Simulation summary

CsCaH3 in P63/mmc, no. 194 was studied in r2SCAN, where its total spin moment equals 0.00 μB per formula unit.

Fe4CoPtNi2 in P4/mmm, no. 123 was studied in PBEsol (remark: another spin order may be lower), where its net magnetic moment equals 13.42 μB/formula unit.

Within r2SCAN, B2 ScZn in Pm-3m, no. 221 is found to have a magnetic moment of 0.00 μB/formula unit.

Within HISS, Cr2CoB2 in P4/mbm, no. 127 is found to have a magnetic moment of 5.52 μB/formula unit.

Within r2SCAN, Sc3CuAl3Ge2 in P-62m is found to have a total magnetic moment per formula unit of 0.00 μB.

Pt3InAs5 in P212121, no. 19 was studied in r2SCAN+rVV10, where its magnetic moment equals 0.00 μB per formula unit.

RbFeF4 in P4/mmm, no. 123 was studied in r2SCAN, where its total magnetic moment equals 0.00 μB per formula unit.

Within rev-vdW-DF2, KAu3O2 in P-3m1, no. 164 is found to have a magnetic moment of 0.00 μB per formula unit.

IrAu2 in I4/mmm, no. 139 was studied in MS0, where its magnetic moment equals 0.17 μB/formula unit.

Within LDA, BaRuSbO6 in P312, no. 149 (remark: other calculations of this phase find no net moment) is found to have a magnetic moment of 2.60 μB/formula unit.

Nb4O5Cl8 in C2, no. 5 was studied in r2SCAN+rVV10, where its total magnetic moment per formula unit equals 0.00 μB.

LiVCo2 in Fm-3m, no. 225 was studied in PBEsol, where its net moment equals 0.00 μB/formula unit.